DFT results

compound & symmetry & case & theory & result \\
\hline
Zr5Al & Cmmm, No. 65 & on the lattice of Zr5In & r2SCAN & lowest zone-center optical phonon frequency (negative if imaginary) 96.82 cm-1 \\
BaBi2B2O7 & R32, No. 155 & - & SevenNet-l3i5+D3(BJ) (machine-learned potential) & lowest zone-center optical phonon frequency (negative if imaginary) -91.12 cm-1 \\
Lu6CoO12 & R-3, No. 148 & - & r2SCAN & lowest zone-center optical phonon frequency (negative if imaginary) 73.52 cm-1 \\
BaCuGe3 & I4mm, No. 107 & - & r2SCAN & lowest zone-center optical phonon frequency (negative if imaginary) 100.5 cm-1 \\
BaOsF6 & R-3, No. 148 & - & SevenNet-l3i5+D3(BJ) (machine-learned potential) & lowest zone-center optical phonon frequency (negative if imaginary) 79.13 cm-1 \\
RuO4 & I-42m & at 1.5 GPa & vdW-DF-C09 & lowest zone-center optical phonon frequency (negative if imaginary) 129.1 cm-1 \\
Li2CaMgCl6 & R3, No. 146 & - & r2SCAN & lowest zone-center optical phonon frequency (negative if imaginary) 94.46 cm-1 \\
BaPdBiO6 & P312 & - & SevenNet-0 (machine-learned potential) & lowest zone-center optical phonon frequency (negative if imaginary) 87.62 cm-1 \\
Sr2Nb2S7 & Cmc21, No. 36 & - & PBEsol & lowest zone-center optical phonon frequency (negative if imaginary) -111.0 cm-1 \\
L21 MgNi2Sb & - & - & r2SCAN & lowest zone-center optical phonon frequency (negative if imaginary) 103.6 cm-1 \\
CuSiSbS & R3m, No. 160 & - & PBEsol & lowest zone-center optical phonon frequency (negative if imaginary) 56.87 cm-1 \\
Ta2Mo5 & I4/mmm, No. 139 & - & r2SCAN & lowest zone-center optical phonon frequency (negative if imaginary) 75.40 cm-1 \\
PdSiP2 & Ima2, No. 46 & - & MACE-MPA-0 (machine-learned potential) & lowest zone-center optical phonon frequency (negative if imaginary) -50.00 cm-1 \\
Mg5Hg3S8 & P3m1 & - & PBEsol & lowest zone-center optical phonon frequency (negative if imaginary) 17.41 cm-1 \\
NaLiO & F-43m & - & MACE-MPA-0+D3(BJ) (machine-learned potential) & lowest zone-center optical phonon frequency (negative if imaginary) 313.7 cm-1 \\
RhCu2Ga & P4/mmm, No. 123 & +1% uniaxial strain along [110] & HSE06 & lowest zone-center optical phonon frequency (negative if imaginary) 142.6 cm-1 \\
NiAuTe & F-43m, No. 216 & on the lattice of NiCuTe & MACE-MPA-0 (machine-learned potential) & lowest zone-center optical phonon frequency (negative if imaginary) 145.5 cm-1 \\
chalcopyrite-type CuPN2 & - & +2.4% uniaxial strain along [001] & PBEsol & lowest zone-center optical phonon frequency (negative if imaginary) 118.9 cm-1; lattice thermal conductivity in the c direction at 300 K 17.81 W/mK \\
Li2TiN2 & P-3m1, No. 164 & - & LDA+U & lowest zone-center optical phonon frequency (negative if imaginary) 217.3 cm-1; average electronic part of the relative permittivity 8.561; direction-averaged n(0) 2.926 \\
Y2ScGaN4 & R3m, No. 160 & - & PBEsol & lowest zone-center optical phonon frequency (negative if imaginary) 77.87 cm-1 \\
GeC & P42/mnm & on the lattice of SiC & PET-OMAD-S+D3(BJ) (machine-learned potential) & lowest zone-center optical phonon frequency (negative if imaginary) -68.13 cm-1 \\
B2NP & I-42d, No. 122 & at 1.5 GPa & PBEsol & lowest zone-center optical phonon frequency (negative if imaginary) 391.7 cm-1; κ_l,avg (300 K) 227.7 W/mK; in-plane (⊥ c) lattice thermal conductivity at 300 K 235.9 W/mK; lattice thermal conductivity in the c direction at 300 K 211.2 W/mK; directionally averaged lattice thermal conductivity at 300 K without isotope scattering 245.1 W/mK \\
CrCu2Pd & P4/mmm & - & HSE12 & lowest zone-center optical phonon frequency (negative if imaginary) 140.3 cm-1 \\
Sr2Y2LiAgSe6 & Amm2, No. 38 & - & HSE06 & lowest zone-center optical phonon frequency (negative if imaginary) 39.35 cm-1 \\
Ga3AlP2As2 & R3m, No. 160 & - & PBEsol & lowest zone-center optical phonon frequency (negative if imaginary) 53.56 cm-1; κ_l,avg (300 K) 30.40 W/mK; in-plane (⊥ c) lattice thermal conductivity at 300 K 34.74 W/mK; directionally averaged lattice thermal conductivity at 300 K without isotope scattering 31.16 W/mK \\
Au4AgIn & C2/m, No. 12 & +1.6% uniaxial strain along [001], other dimensions held & PET-OMAD-S (machine-learned potential) & lowest zone-center optical phonon frequency (negative if imaginary) 51.00 cm-1 \\
Pb3InO & Pm-3m & - & LDA+U & lowest zone-center optical phonon frequency (negative if imaginary) 39.59 cm-1 \\
Pb4Se2STe & Cmmm & - & PBEsol & lowest zone-center optical phonon frequency (negative if imaginary) 31.20 cm-1 \\
Mg4STe3 & P3m1 & - & PET-OMat-S (machine-learned potential) & lowest zone-center optical phonon frequency (negative if imaginary) 28.73 cm-1 \\
MgCd4Se5 & R3m & +1.2% biaxial strain in the (0001) plane & HSE06 & lowest zone-center optical phonon frequency (negative if imaginary) 26.54 cm-1 \\
Au5Ag & Cmmm & -1% uniaxial strain along [010] & r2SCAN & lowest zone-center optical phonon frequency (negative if imaginary) 62.97 cm-1 \\
SrAuCuSi2 & I-4m2, No. 119 & +1.6% uniaxial strain along [001], other dimensions held & HSE06 & lowest zone-center optical phonon frequency (negative if imaginary) 73.88 cm-1 \\